DFT results

Formula	Space group	Case	Functional	Remark	Result
orthorhombic SrZrO3	Pnma, no. 62	strontium-on-zirconium antisite	r2SCAN with HSE06 band edges	further charges may be stable	emission linewidth at 300 K for electron capture by the -1 charge state 0.72 eV
tetragonal TiNiAu	I4mm, no. 107	-	r2SCAN meta-GGA	-	modulus of rigidity (G) 64.4 GPa; Young's modulus 173 GPa; Poisson's ratio 0.34; mass density 11.6 g/cc; bulk modulus under hydrostatic loading 181 GPa; universal elastic anisotropy index 1.6
orthorhombic Fe4RhIr3	Pmmm, no. 47	-	r2SCAN meta-GGA	-	abs(m_spin) on Fe (SOC) 3.36 μ_B
rhombohedral Al2O3 (0001) covered by cubic Ge (111)	-	-	r2SCAN+rVV10	-	ideal work of separation 0.79 J m⁻²; shortest film–substrate distance 1.99 Å; interface dipole (ID) 1.17 eV
monoclinic Ba2Mn(BO3)2	C2/m, no. 12	-	r2SCAN+U	-	energy above hull (E_hull) 0.0 meV per atom; mass density 5.19 g/cc
UPd5Ag2	I4/mmm	-	r2SCAN meta-GGA	-	critical strain at the ideal tensile strength 16 %; ideal tensile strength along the c axis 12.15 GPa
orthorhombic Li3AuS2	Ibam, no. 72	hole carriers	HSE06 + SOC	-	maximum S²σ/τ at 300 K 8.5 ×10¹⁰ W/(m K² s); maximum S²σ/τ at 600 K 23 ×10¹⁰ W/(m K² s); maximum S²σ/τ at 900 K 34 ×10¹⁰ W/(m K² s)
hexagonal RbNpS2	P6_3/mmc, no. 194	-	r2SCAN+rVV10	-	site-resolved magnetic moment (Np) 3.68 μ_B; site-resolved magnetic moment (S) -0.03 μ_B
La3Ir2In4	P-6	-	r2SCAN meta-GGA	-	La-site V_zz 3.69 ×10²¹ V/m²; modulus of the lanthanum nuclear quadrupole coupling e²Qq/h 18.4 MHz; maximum lanthanum nuclear quadrupole resonance (NQR) frequency 3.89 MHz
monoclinic Y3Ag4MnS8	C2/m, no. 12	-	r2SCAN meta-GGA	-	sulfur 3p band centre (filled states only, valence band top at zero) -2.83 eV
anti-Ruddlesden-Popper Sr4P2O(101) surface	-	outermost layer a half-occupied layer of SrO, subsurface Sr	r2SCAN+rVV10	-	γ_surf 0.8 J m⁻²
SrCaMnTe3	Cmcm	-	HSE06 hybrid DFT	-	electronic contribution to the dielectric constant 6.21; real part of the refractive index 2.49; n_max − n_min 0.055; normal-incidence reflectance below the band gap 0.183; electronic contribution to the polarizability 28.9 Å³ per formula unit